1. orthorhombic FeGeOSe (Pca2_1), 2D sheet, 1 layer: r2SCAN+rVV10 (remark: not the ground state) cleavage energy 0.3 J/m2
2. P213 RuSi(110) on P-3m1 Nd2O2Se(01-11): r2SCAN+rVV10 work of separation 1.30 J/m², shortest distance across 1.69 Å, interface dipole 1.95 eV
3. cubic AcAs (Fm-3m), temperature: 600, carriers: holes, doping: 19: r²SCAN mobility of holes at 600 K by AMSET along the second-best axis 32 cm²/(V s), share of polar phonons in the pure crystal's scattering of holes at 600 K 94 %, rate at which polar phonons scatter holes in the pure crystal at 600 K 143.1 per ps, mobility with 10¹⁹ holes per cm³ at 600 K by AMSET 31 cm²/(V s), conductivity with 10¹⁹ holes per cm³ at 600 K by AMSET 86 S/cm, peak power factor with holes at 600 K by AMSET along the best axis 26.9 μW/(cm K²)
4. trigonal Rb3Nd(BO3)2 (P-3m1): r²SCAN electron density of states mass 0.55 m_e, effective density of conduction states at 300 K 1e+19 per cm³, distance to the next conduction band 1.66 eV, hole mass 2.6 m_e, hole density of states mass 4.2 m_e, effective density of valence states at 300 K 2.2e+20 per cm³